Computed values

Formula; Space group; Method; Remark; Net moment [μB/formula unit]
rhombohedral NbTeSe; R3m, No. 160; r²SCAN; the magnetic order is undecided; 0.88